[DFT (r2SCAN)] PtTl (P63/mmc), (10-10)-oriented surface: surface energy = 0.73 J/m²
[DFT (r2SCAN)] Ti4TaN4 (I4/m), (101)-oriented surface, outermost layer Ti, subsurface N and Ti: surface energy = 2.56 J/m²
[DFT (r2SCAN)] SnGe2Se2Te (Cmc21), (100)-oriented surface, film 8.7 angstroms in thickness: surface energy = 0.10 J/m²
[r2SCAN+rVV10] ordered Ge0.25Si0.75C (P63mc), (10-11)-oriented surface (remark: may be polar): surface energy = 3.41 J/m²
[DFT (r2SCAN)] LaZrNi2Ge2 (P-3m1), (10-10)-oriented surface, outermost layer NiGe, subsurface LaZr: surface energy = 1.86 J/m²
[DFT (r2SCAN)] CrNi6Cu (P4/mmm), (001)-oriented surface: surface energy = 2.33 J/m²
[DFT (r2SCAN)] CoAl7Si8O28 (P1), (110)-oriented surface: surface energy = 1.32 J/m²
[r2SCAN+rVV10] SrMnTeO6 (P312), (11-20) surface, 7.6 Å film (remark: doubtful: it includes the strain energy of another functional's geometry): surface energy = 1.51 J/m²
[DFT (r2SCAN)] LiSmMo2O8 (P2/c), (100) surface: surface energy = 0.28 J/m²
[r2SCAN+rVV10] ordered GaSb0.5As0.5 (Pna21), (120)-oriented surface: surface energy = 0.65 J/m²
[RPBE] PtCd2In (P63/mmc), (21-30) surface: surface energy = 0.59 J/m²
[DFT (PBEsol)] CoPt4Ni (P4/mmm), (110)-oriented surface, film 5.7 angstroms in thickness: surface energy = 2.48 J/m²